compound; symmetry; method; CIE L*; CIELAB a*; b*; CIE 1976 a,b chroma
IrMgCa; Pnma; r2SCAN meta-GGA; 78; 1; 2; 2
TiRh5; Cmmm; r2SCAN meta-GGA; 87; 1; 0.00; 1
Ni7LuO12; Im-3; r2SCAN+U; 59; 5; -2; 6
Pt2BaGe2; Cmcm; r2SCAN meta-GGA; 75; 1; 8; 8
Pd8AgAs2; C2/m; r2SCAN meta-GGA; 79; -1; 2; 2
Ti10Ge6C; P-31m; r2SCAN meta-GGA; 75; 0.00; 2; 2
RhCoZrHf; F-43m; r2SCAN meta-GGA; 74; 3; 5; 6
Bi2MgSr; I4/mmm; r2SCAN+rVV10; 63; -2; -14; 15
MgRh2Zn8; C2/m; r2SCAN meta-GGA; 80; 3; 3; 4
NbTe4 (niobium tetratelluride); P4/mcc; r2SCAN+rVV10; 72; -1; -1; 1
AuPd3Sb8; R-3; r2SCAN meta-GGA; 83; 0.00; -2; 2
NiBa2; P6_3mc; r2SCAN+rVV10; 75; -1; -2; 3
Sn3Ir4Sr2Sb; P-4m2; r2SCAN meta-GGA; 78; 2; 10; 11
Sc2CO; Pmmn; r2SCAN meta-GGA; 63; 0.00; 4; 4
TaBi2YO8; Cmmm; r2SCAN meta-GGA; 50; -7; -3; 7
BiAu4Mn; P4/mmm; r2SCAN meta-GGA; 84; -1; 8; 8